Calculated properties

dimanganese trioxide (Mn2O3) (C2/c, no. 15)
functional: r2SCAN
calculated smallest direct gap: 0.65 eV
experimental value: Mn2O3 (ζ, perovskite, P-1): band gap 0.45 eV (direct)

FeZn3 (I4/mmm, no. 139)
functional: r2SCAN
ρ: 7.90 g cm⁻³
cohesive energy (E_coh): 2.23 eV atom⁻¹
density of states at the Fermi level: 0.518 per eV per atom